Task: estimate the r2SCAN meta-GGA result for Ca3Ni2Al7 in R-3m.
Answer: unscreened Drude plasma frequency ħω_p 4.25 eV, smallest principal Drude plasma energy ħω_p 3.75 eV, ħω of the lowest plasmon 13.98 eV, plasmonic quality factor −ε1/ε2 at 633 nm 0.15, opaque-surface solar absorptance α_sol 37 % and visible transmittance T_vis at a film thickness of 10 nm 29 %

Q: What does r2SCAN meta-GGA give for Ca3Mg4Au4 in Immm?
A: The Au 5d PDOS per atom integrated over occupied states is 9.8 and the mean energy of the filled gold 5d states measured from the Fermi level is -5.01 eV.

Q: What does r2SCAN+rVV10 give for a vertical MoTe2/WSi2N4 heterostructure of monolayers?
A: The interfacial binding energy (Eb) is 18.89 meV Å⁻², the d_interlayer is 3.616 Å and the interfacial dipole shift is 0.151 eV.

Task: estimate the r2SCAN meta-GGA result for Rh2Ir in Immm.
Answer: E_form -0.03 eV per atom

Q: What does r2SCAN meta-GGA give for Zr2CoRhSb2 in Pm?
A: The splitting of the top two valence bands is 0.01 eV.

Task: estimate the r2SCAN meta-GGA result for the (112) facet of ScPtAl in Pnma.
Answer: WF 4.12 eV

Task: estimate the r2SCAN + spin-orbit coupling result for V2WMn3 in P4/mmm.
Answer: orbital moment of V for c-axis magnetisation -0.026 μ_B and orbital magnetic moment of vanadium with spins along the a axis -0.027 μ_B

Task: estimate the r2SCAN meta-GGA result for CaMnOS in Pnma.
Answer: antiferromagnetic ordering temperature 252 K, T_MFA 628 K, Curie-Weiss temperature θCW -687 K, spin wave (SW) bandwidth WSW 64 meV and speed of the fastest magnons 22 km/s

Task: estimate the r2SCAN with HSE06 band edges result for an arsenic monovacancy in CdAl4As4Se in R3m (Wyckoff position 3a at (0, 0, 0.05), chemical potentials most favourable to the defect) (remark: further charges may be stable).
Answer: defect formation energy E^f for a mid-gap Fermi level 2.74 eV

Q: What does r2SCAN meta-GGA give for BaPt2S4 in P21/m (at 300 K)?
A: The frequency below which phonons contribute 50% of κL is 40 cm^-1 and the frequency below which phonons contribute 90% of κL is 145 cm^-1.

Task: estimate the r2SCAN+rVV10 result for Tl3MnSb2Se6 in C2/m.
Answer: Bader partial charge averaged over Tl sites 0.54 e, Bader partial charge averaged over Mn sites 1.18 e, Bader partial charge averaged over Sb sites 1.03 e and Bader partial charge averaged over Se sites -0.81 e

Q: What does r2SCAN meta-GGA give for V2IrPd in Pmmn?
A: The ωp is 2.84 eV, the vF,rms is 2.57 ×10⁵ m/s, the ρ0λ product is 17.4 ×10⁻¹⁶ Ω m², the min. plasma freq. is 2.53 eV, the maximum plasma frequency is 3.25 eV and the product of bulk resistivity and mean free path (ρ0λ) along the optimal axis is 13.8 ×10⁻¹⁶ Ω m².

Task: estimate the r2SCAN+rVV10 result for NaUZrSe4 in Imma.
Answer: Na-site Vzz -0.41 ×10²¹ V/m², ηQ(Na) 0.68, magnitude of e²qQ/h at the Na site 1.02 MHz, frequency of the uppermost Na NQR line 0.547 MHz, Zr-site Vzz -2.54 ×10²¹ V/m² and ηQ(Zr) 0.89

Q: What does r2SCAN+rVV10 shifted to the HSE06 gap give for C16H28MnN10O10 in P-1?
A: The index of refraction at 589 nm along a principal axis tilted 20° from a is 1.55, the refractive index at 589 nm for light polarized at 47° to b is 1.65 and the refractive index at 589 nm for light polarized at 43° to b is 1.69.

Q: What does r2SCAN meta-GGA give for Y5Rh2In4 in Pbam?
A: The Y 4d PDOS per atom integrated over occupied states is 2.0, the mean energy of the filled yttrium 4d states measured from the Fermi level is -2.03 eV, the Rh 4d PDOS per atom integrated over occupied states is 8.4, the mean energy of the filled rhodium 4d states measured from the Fermi level is -2.34 eV, the In 5s PDOS per atom integrated over occupied states is 1.2 and the mean energy of the filled indium 5s states measured from the Fermi level is -5.76 eV.

Q: What does r2SCAN meta-GGA give for La2NiPd4Ga3 in P-4m2?
A: The R(450 nm) is 49 %, the R(550 nm) is 56 %, the R(633 nm) is 64 % and the R(650 nm) is 65 %.